Computed values

crystal, symmetry, functional, unit cell volume [Å³], number of atoms in the cell
NdCo2B2, No. 139, DFT (r2SCAN), 126.4, 10